HSE06 hybrid DFT run on Cs3MoF6 (space group Fm-3m) finished: birefringence Δn (λ = 193 nm, HSE06 bands) = 0.000, n(193 nm, HSE06) = 1.62